At the PBEsol+DMFT level, YVGe(100) (space group P4/nmm, no. 129) (film thickness 7.7 Å) shows an electronic heat capacity coefficient γ of 8.136 mJ/(mol K²).
At the PBEsol+DMFT level, NbV2Ru6Zn3 (space group Immm) shows an electronic heat capacity coefficient γ of 32.62 mJ/(mol K²).
At the PBEsol+DMFT level, Mo₂HfVN₄ (space group R3m, no. 160) shows an electronic heat capacity coefficient γ of 14.392 mJ/(mol K²).
According to PBEsol+DMFT, Nb2FeGa3 (space group P63/mmc) has an electronic heat capacity coefficient γ of 22.086 mJ/(mol K²).
According to PBEsol+DMFT, Co₃NiCu₈ (space group P-3m1, no. 164) has an electronic heat capacity coefficient γ of 132.8 mJ/(mol K²).
At the PBEsol+DMFT level, MgNdCo2P2 (space group P-3m1) shows an electronic heat capacity coefficient γ of 10.644 mJ/(mol K²).
According to PBEsol+DMFT, PtCo2PdNi4 (space group P-4m2) has an electronic heat capacity coefficient γ of 178.64 mJ/(mol K²).
According to PBEsol+DMFT, A15 Nb3Al (space group Pm-3n) has an electronic heat capacity coefficient γ of 19.180 mJ/(mol K²). Experimentally, it has a Sommerfeld coefficient of 32 mJ/(mol K²).